Within r2SCAN, TlPuO(AsO4) in C2/c is found to have a m*_DOS (electrons) of 8.1 m_e, a 300 K effective density of conduction-band states N_C of 5.8e+20 cm⁻³, a separation between the lowest conduction band and the next one of the same spin of 0.13 eV, an energy distance to the bottom of the conduction band of opposite spin of 1.36 eV, an effective hole mass of 6.1 m_e and a hole density-of-states effective mass of 11 m_e.
C14H15N5O6 in Pc was studied in r2SCAN+rVV10, where its m*_DOS (electrons) equals 3.8 m_e, its 300 K effective density of conduction-band states N_C equals 1.8e+20 cm⁻³, its energy of the next conduction band above the lowest one equals 0.12 eV, its effective hole mass equals 18 m_e, its hole density-of-states effective mass equals 9.4 m_e and its N_V (300 K) equals 7.2e+20 cm⁻³.
trigonal SrCrAsO6 in P312 was studied in r2SCAN+U, where its m*_DOS (electrons) equals 4.6 m_e, its 300 K effective density of conduction-band states N_C equals 2.5e+20 cm⁻³, its separation between the lowest conduction band and the next one of the same spin equals 0.25 eV, its energy distance to the bottom of the conduction band of opposite spin equals 1.08 eV, its effective hole mass equals 2.2 m_e and its hole density-of-states effective mass equals 2.1 m_e.
orthorhombic K4AuI3 in Cmmm was studied in r2SCAN+rVV10, where its m*_DOS (electrons) equals 0.75 m_e, its 300 K effective density of conduction-band states N_C equals 1.6e+19 cm⁻³, its energy of the next conduction band above the lowest one equals 0.91 eV, its effective hole mass equals 3.8 m_e, its hole density-of-states effective mass equals 4.4 m_e and its N_V (300 K) equals 2.3e+20 cm⁻³.
monoclinic C12H10Cl2HgN4O2 in P2/c was studied in r2SCAN+rVV10, where its m*_DOS (electrons) equals 4.4 m_e, its 300 K effective density of conduction-band states N_C equals 2.3e+20 cm⁻³, its energy of the next conduction band above the lowest one equals 0.00 eV, its effective hole mass equals 9.4 m_e, its hole density-of-states effective mass equals 6.0 m_e and its N_V (300 K) equals 3.7e+20 cm⁻³.
tetragonal BaGa2Te4 in I422 was studied in r2SCAN+rVV10, where its m*_DOS (electrons) equals 0.24 m_e, its 300 K effective density of conduction-band states N_C equals 3e+18 cm⁻³, its energy of the next conduction band above the lowest one equals 2.10 eV, its effective hole mass equals 0.62 m_e, its hole density-of-states effective mass equals 0.98 m_e and its N_V (300 K) equals 2.4e+19 cm⁻³.
monoclinic RbNaLaBr5 in C2/c was studied in r2SCAN+rVV10, where its m*_DOS (electrons) equals 40 m_e, its 300 K effective density of conduction-band states N_C equals 6.4e+21 cm⁻³, its energy of the next conduction band above the lowest one equals 0.00 eV, its effective hole mass equals 3.0 m_e, its hole density-of-states effective mass equals 4.5 m_e and its N_V (300 K) equals 2.4e+20 cm⁻³.
Within r2SCAN, orthorhombic NaCuZrSeS2 in Cmcm is found to have a m*_DOS (electrons) of 2.2 m_e, a 300 K effective density of conduction-band states N_C of 8.1e+19 cm⁻³, an energy of the next conduction band above the lowest one of 0.00 eV, an effective hole mass of 0.53 m_e, a hole density-of-states effective mass of 1.6 m_e and a N_V (300 K) of 4.9e+19 cm⁻³.
Within r2SCAN, monoclinic Cs3NaIrO4 in C2/c is found to have a m*_DOS (electrons) of 9.0 m_e, a 300 K effective density of conduction-band states N_C of 6.8e+20 cm⁻³, a separation between the lowest conduction band and the next one of the same spin of 0.00 eV, a hole density-of-states effective mass of 15 m_e, a N_V (300 K) of 1.4e+21 cm⁻³ and a spacing between the uppermost valence band and the next one of like spin of 0.46 eV.
monoclinic Cs2SiS3 in C2/m was studied in r2SCAN+rVV10, where its m*_DOS (electrons) equals 2.1 m_e, its 300 K effective density of conduction-band states N_C equals 7.4e+19 cm⁻³, its energy of the next conduction band above the lowest one equals 0.28 eV, its effective hole mass equals 6.4 m_e, its hole density-of-states effective mass equals 7.9 m_e and its N_V (300 K) equals 5.6e+20 cm⁻³.
trigonal RbCaCeCl6 in P-31c was studied in r2SCAN+U, where its m*_DOS (electrons) equals 36 m_e, its 300 K effective density of conduction-band states N_C equals 5.4e+21 cm⁻³, its separation between the lowest conduction band and the next one of the same spin equals 0.00 eV, its energy distance to the bottom of the conduction band of opposite spin equals 0.83 eV, its hole density-of-states effective mass equals 25 m_e and its N_V (300 K) equals 3.1e+21 cm⁻³.
orthorhombic Mn3VO6 in Cmc21 was studied in r2SCAN+U, where its m*_DOS (electrons) equals 7.3 m_e, its 300 K effective density of conduction-band states N_C equals 5e+20 cm⁻³, its separation between the lowest conduction band and the next one of the same spin equals 0.32 eV, its effective hole mass equals 3.9 m_e, its hole density-of-states effective mass equals 5.4 m_e and its N_V (300 K) equals 3.1e+20 cm⁻³.